First-principles data

| Compound | Symmetry | Functional | Result |
|---|---|---|---|
| monoclinic lead lanthanum bismuth oxide (Pb4La3BiO14) | C2, #5 | r²SCAN | formation energy -2.03 eV/atom |
| orthorhombic LaAg2 intermetallic | Imma, #74 | r²SCAN | mean phonon frequency (La) 78 cm-1; mean phonon frequency (Ag) 95 cm-1 |